Computed values

Li3VO4 (space group Pnma), at 300 K / r²SCAN / lattice thermal conductivity within one 100 nm grain (a): 5.7 W/(m K) / lattice thermal conductivity within one 100 nm grain (b): 8.4 W/(m K) / lattice thermal conductivity within one 100 nm grain (c): 8.2 W/(m K)
Ag3VSe4 (space group #31) / r²SCAN+rVV10 / field gradient Vzz (V): 0.41 ×10²¹ V/m² / field gradient's asymmetry (V): 0.33 / quadrupole coupling size (V): 0.511 MHz / highest NQR line (V): 0.108 MHz
rhombohedral Bi2Se3 / r²SCAN+rVV10 / exfoliation energy: 18.5 meV/Å²
V2Mn3Au (space group #194) / GGA-PBEsol / calculated band gap: 0.00 eV
Cu2HgSiS4 (space group #121) / r²SCAN / rms displacement along one axis (Hg, 0 K): 4.3 pm / rms displacement along one axis (Hg, 300 K): 14.0 pm
Ga2AsP(100) [zincblende (110)]/CuCl(110) heterojunction / HSE (remark: this method missed its lab check) / valence offset (film less substrate): 0.36 eV / conduction offset (film less substrate): -0.23 eV
Sc2SnSe5 (space group P-1) / r²SCAN+rVV10 / volume: 24.9 Å³ per atom
PbZnS2 (space group #31) / r²SCAN / volume: 25.3 Å³ per atom